formula  symmetry  method  result  lab value
SrAg4Sb2  R-3m  r²SCAN  ρ_calc 7.68 g/cm3; ΔE vs. competing phases 14 meV atom⁻¹; energy of cohesion 2.99 eV atom⁻¹; electronic density of states at the Fermi level N(E_F) 0.12 per eV per atom  -
Rb2ThCl6  Fm-3m  r2SCAN+rVV10  ρ_calc 3.60 g/cm3; ΔE vs. competing phases 64 meV atom⁻¹; energy of cohesion 4.24 eV atom⁻¹  -
KSCN  #8  r²SCAN  ρ_calc 1.59 g/cm3; energy of cohesion 4.54 eV atom⁻¹  KSCN (phase not stated): density = 1.886 g/cm³ (287 K, orthorhombic)
Ga2Be2Te4Se  #5  r²SCAN  ρ_calc 5.26 g/cm3; ΔE vs. competing phases 65 meV atom⁻¹; energy of cohesion 3.24 eV atom⁻¹  -
HgBr2  #36  rev-vdW-DF2  ρ_calc 6.18 g/cm3; ΔE vs. competing phases -103 meV atom⁻¹  density = 6.11 g/cm³ (298 K)
Sb2TeSe2  #166  r2SCAN+D4  ρ_calc 6.00 g/cm3; ΔE vs. competing phases 14 meV atom⁻¹  -
Na2ErCl4F  Immm  r²SCAN  ρ_calc 2.80 g/cm3; ΔE vs. competing phases 68 meV atom⁻¹  -
LaSe2  #14  r2SCAN+rVV10  ρ_calc 6.33 g/cm3; ΔE vs. competing phases -11 meV atom⁻¹; energy of cohesion 5.25 eV atom⁻¹  -
SBr2  Cc  r2SCAN+D4  ρ_calc 3.47 g/cm3  -
Ba4Fe2Te5I4  I4/m  r2SCAN+rVV10  ρ_calc 5.36 g/cm3; energy of cohesion 3.84 eV atom⁻¹  -
Rh2CeSi2  #139  PBE  ρ_calc 7.88 g/cm3; ΔE vs. competing phases -62 meV atom⁻¹; energy of cohesion 6.05 eV atom⁻¹; electronic density of states at the Fermi level N(E_F) 1.08 per eV per atom  -
Cu2KRbSe4  #83  r²SCAN  ρ_calc 4.37 g/cm3; ΔE vs. competing phases 35 meV atom⁻¹  -
AgSH  #198  r²SCAN  ρ_calc 3.69 g/cm3; ΔE vs. competing phases 42 meV atom⁻¹; energy of cohesion 2.82 eV atom⁻¹  -
ordered InSb0.25As0.75  #215  r2SCAN+rVV10  ρ_calc 5.63 g/cm3; ΔE vs. competing phases 18 meV atom⁻¹; energy of cohesion 3.12 eV atom⁻¹  -
Ga2MgLi2  #166  PBEsol  ρ_calc 3.71 g/cm3; electronic density of states at the Fermi level N(E_F) 0.22 per eV per atom  -
TaCsCl6  #186  r²SCAN  ρ_calc 3.12 g/cm3; ΔE vs. competing phases 11 meV atom⁻¹; energy of cohesion 3.90 eV atom⁻¹  -